Calculated properties

PET-OMat-S (machine-learned potential) gives CTaV (P3m1, #156) a V/N of 12.5 Å³ per atom.
AM05 gives fcc iridium (Fm-3m, #225) a Debye temperature derived from elastic moduli of 453.2 K. Experiment gives it a Debye temperature of 425 K (A1).